First-principles data

At the HSE06 with spin–orbit coupling level, mobile electrons in Cd7 Te8 Zn1 (F4̄3m, #216) shows a thermopower at 300 K for a doping level of 1e+18 cm⁻³ of -208 μV/K and a thermopower at 300 K for a doping level of 1e+19 cm⁻³ of -68 μV/K.

At the r2SCAN+rVV10 level, Ru(0001) deposited on KCl(110) (remark: this method failed a lab check: a work of adhesion's change between two substrates) shows a work of separation (WoS) of 0.54 J/m^2, an adhesion work (no more than twice the surface energy of the metal) of 0.54 J/m^2 and a Young's contact angle of 147 degrees.

According to HSE06 with spin–orbit coupling, p-type conduction in La2 O5 Zr1 (Pnma, #62) has a maximum power factor divided by relaxation time at 300 K of 10 ×10¹⁰ W/(m K² s).

According to PBEsol+D3(BJ), Al2 As3 Ga4 Sb3 (P3m1, #156) (remark: doubtful: it includes the strain energy of another functional's geometry) has a ΔH_f of -0.15 eV/atom.

At the DFT-r2SCAN level, Dy1 S2 (P4/nmm, #129) shows a hyperbolic spectral bandwidth Δ(ħω) of 1.98 eV and a mean imaginary dielectric constant ε₂ due to interband transitions at wavelengths of 800 to 2500 nm of 1.2.

According to DFT-r2SCAN, Ba1 Mg2 Sr2 (P4/mbm, #127) has a bulk modulus K of 16 GPa.

At the DFT-HSE06 level, a neutral Zn antisite on the Al site (site 2 of 2) in Al4 O7 Zn1 (C2/c, #15) (48-atom supercell, elemental reference states) shows a defect formation energy of 6.77 eV.

At the DFT-r2SCAN level, GaAlAsBi (P3m1) (remark: metallic, and in good metals electrons carry most of the heat; the lattice part leaves out scattering by electrons, so may be too high) shows a min. optical phonon freq. at Γ (imag. as negative) of 28.59 cm⁻¹, a direction-averaged lattice contribution to the thermal conductivity at 300 K of 8.783 W/mK, a phonon thermal conductivity perpendicular to the c-axis at 300 K of 10.62 W/mK and an average κ_L at 300 K (isotopically pure) of 8.825 W/mK.